{"compound": "monoclinic AlMg2NaSe3S", "space_group": "Cm", "method": "MACE-MPA-0 (machine-learned potential)", "cell volume [Å³]": 417.3, "number of formula units Z": 2, "volume per atom [Å³]": 26.08}
{"compound": "SnHg4S2Te3", "space_group": "I4mm", "method": "PET-OMAD-S (machine-learned potential)", "unit cell volume (Z = 2) [Å³]": 508.3}
{"compound": "LaNi12B6", "space_group": "Cmc21", "method": "r2SCAN+D3", "unit-cell volume (Z = 4) [Å³]": 760.8}
{"compound": "tetragonal Al3PtCoNi", "space_group": "P4mm", "method": "PET-OMat-S (machine-learned potential)", "unit-cell volume [Å³]": 76.71, "number of formula units Z": 1, "volume per atom [Å³]": 12.79}
{"compound": "orthorhombic Zn2HgS3", "space_group": "Imm2", "method": "PBEsol", "volume of the unit cell [Å³]": 252.2, "number of formula units Z": 2}
{"compound": "tetragonal PbPdRhSc", "space_group": "I-4m2", "method": "PBEsol", "volume of the conventional unit cell (8 atoms) [Å³]": 137.5}
{"compound": "zinc-blende SiGe", "method": "PBE+SOC", "unit cell volume [Å³]": 177.0, "number of formula units Z": 4}
{"compound": "orthorhombic RhHf", "space_group": "Pmma", "method": "PET-OMAD-S (machine-learned potential)", "remark": "doubtful: it relaxed to a cell whose proportions differ from the given one's by over 8%", "unit cell volume [Å³]": 202.5, "number of formula units Z": 6}
{"compound": "orthorhombic SnPb2SeTe2", "space_group": "Imm2", "method": "PBEsol", "cell volume V [Å³]": 371.2, "number of atoms in the cell": 12}
{"compound": "Pb2BiTaO6", "space_group": "P4/mmm", "method": "PBEsol", "volume of the conventional unit cell [Å³]": 150.1, "number of atoms in the cell": 10}
{"compound": "Ga2PSb", "space_group": "F-43m", "method": "r²SCAN", "unit cell volume [Å³]": 1564, "number of formula units Z": 16}
{"compound": "tetragonal AgCu3Cl4", "space_group": "I-42m", "method": "PBEsol", "unit cell volume [Å³]": 320.4, "number of atoms in the cell": 16}
{"compound": "Li2InYSe4", "space_group": "P2/m", "method": "r²SCAN", "unit cell volume (8 atoms) [Å³]": 179.7, "volume per atom [Å³]": 22.47}
{"compound": "rhombohedral Hf3O", "space_group": "R-3c", "method": "r²SCAN", "unit cell volume (hexagonal axes) [Å³]": 411.4, "number of atoms in the cell": 24, "volume per atom [Å³]": 17.14}
{"compound": "monoclinic CuLi2CsF5", "space_group": "C2/c", "method": "r²SCAN", "cell volume V (36 atoms) [Å³]": 607.7}
{"compound": "cubic nickel germanide", "space_group": "P213", "method": "LDA", "unit cell volume [Å³]": 98.45, "number of formula units Z": 4}
{"compound": "Ti2SnSe6", "space_group": "P-31m", "method": "rev-vdW-DF2", "conventional cell volume (Z = 1) [Å³]": 209.1, "volume per atom [Å³]": 23.23}
{"compound": "hexagonal Co3Ti3GeSi2", "space_group": "P-6", "method": "MACE-MPA-0 (machine-learned potential)", "conventional cell volume (Z = 1) [Å³]": 119.1}
{"compound": "MgHgAsBr", "space_group": "P3m1", "method": "PBEsol", "unit cell volume [Å³]": 120.3, "number of atoms in the cell": 4}
{"compound": "Mg3ZnO4", "space_group": "P4/mmm", "method": "PBE+D3", "unit cell volume [Å³]": 76.13, "number of formula units Z": 1}
{"compound": "rhombohedral ZrAl2SrO6", "space_group": "R32", "method": "rigid-ion Morse (force field)", "cell volume (hexagonal axes) [Å³]": 311.9, "number of formula units Z": 3}
{"compound": "rhombohedral NiFe3Zr2", "space_group": "R-3m", "method": "SevenNet-l3i5 (machine-learned potential)", "remark": "not the ground state", "unit-cell volume (hexagonal axes) [Å³]": 258.7, "number of atoms in the cell": 18, "volume per atom [Å³]": 14.37}
{"compound": "Heusler MnRh2Ge", "space_group": "Fm-3m", "method": "r2SCAN0", "unit cell volume (Z = 4) [Å³]": 217.9}
{"compound": "tetragonal Ag2Sc3Mg", "space_group": "P4/mmm", "method": "HSE06", "unit cell volume (Z = 1) [Å³]": 128.0}